Ba4Sb2Te(100) in No. 122 by RPBE → non-dissociative N2 adsorption energy with the RPBE functional -0.10 eV
Co2ScSi2Ti(001) in No. 11 by RPBE → non-dissociative N2 adsorption energy with the RPBE functional -0.89 eV